| Compound | Symmetry | System | Method | Remark | Result |
|---|---|---|---|---|---|
| trigonal Hf3VC2As2 | P3m1, No. 156 | - | r²SCAN | - | calculated band gap with spin-orbit coupling 0.00 eV |
| palladium ditelluride (0001)/tetragonal lead titanate (100) stack | - | - | r2SCAN+rVV10 | - | shortest distance across 3.08 Å; interface dipole 0.0113 eV |
| hexagonal Pd2Ge | P-62m, No. 189 | - | HSE06 | - | lowest optical phonon at the zone centre (negative if imaginary) 57.07 cm⁻¹ |
| cubic Ag3Sn2Ge3P6 | I-43m, No. 217 | - | HSE06+SOC | - | undoped Seebeck coefficient (300 K) -340 μV/K; undoped Seebeck coefficient (600 K) -145 μV/K; undoped Seebeck coefficient (900 K) -85 μV/K |
| CI3F | Pnma | at 6 GPa | r2SCAN+D3(BJ) | - | lattice constant a 7.804 Å; lattice constant b 9.863 Å; lattice constant c 6.402 Å; density 5.550 g/cm³; mean distance to the nearest neighbour 1.826 Å; shortest distance from C to its first shell of neighbours 1.359 Å |
| monoclinic Ag2HgCl2Br2 | C2, No. 5 | - | r²SCAN | - | hole mass (harmonic mean over directions) 1.566 m_e |
| orthorhombic Ba2YGaTe5 | Cmc21, No. 36 | - | r2SCAN+SOC | The undoped crystal's own electrons and holes change the coefficient by 10 μV/K or more up to 10¹⁸ per cm³ at 600 K and up to 10¹⁹ at 900 K, and the second set's often at heavier doping and lower temperature too. Those values, of which some even have their sign reversed, hang on the gap, and on giving electrons and holes the same relaxation time. r2SCAN usually makes a gap too narrow. HSE06 gives these bands a gap of 0.82 eV | undoped Seebeck coefficient with scattering by density of states (300 K) -570 μV/K; undoped Seebeck coefficient with scattering by density of states (600 K) -342 μV/K; undoped Seebeck coefficient with scattering by density of states (900 K) -262 μV/K |
| monoclinic Pb3CdI2Cl6 | C2/m, No. 12 | - | r2SCAN+rVV10 | - | calculated least direct gap 2.78 eV; calculated band gap with spin-orbit coupling 2.36 eV |
| CaIr(BO3)2 | R-3 | - | r2SCAN shifted to the HSE06 gap | - | refractive index at long wavelengths 2.14; electronic permittivity 4.58; birefringence at long wavelengths 0.259; birefringence at 589 nm 1.141; onset of direct absorption at 1 per μm 1.93 eV |
| TlSe-type InGaSe2 | I4/mcm | holes | HSE06+SOC | - | Seebeck coefficient at 600 K (doping 1e+18 per cm³) 29 μV/K; Seebeck coefficient at 600 K (doping 1e+19 per cm³) 115 μV/K; Seebeck coefficient at 600 K (doping 1e+20 per cm³) 160 μV/K; Seebeck coefficient at 600 K (doping 1e+21 per cm³) 38 μV/K |
| tetragonal Sc5Co2Sb | I4/mcm, No. 140 | - | r²SCAN | - | states at Fermi level with spin-orbit coupling 0.70 per eV per atom |
| triclinic YZr5O12 | P1, No. 1 | - | r²SCAN | - | rms displacement at 298 K (O, a) 0.081 Å; rms displacement at 298 K (O, b) 0.077 Å; rms displacement at 298 K (O, c) 0.079 Å |